Formula, Symmetry, Case, Method, Calculated optical gap [eV]
layered LiCoO₂, R3̄m, using the r2SCAN+U-optimized structure, "G0W0 and the Bethe-Salpeter equation, for the lowest exciton, which may be dark or indirect", 1.50
P₂Se₅, P2₁/c, lattice parameters and atomic positions from r2SCAN+rVV10, "r2SCAN+rVV10 with independent particles and HSE06's gap, where absorption reaches 1 per μm", 2.10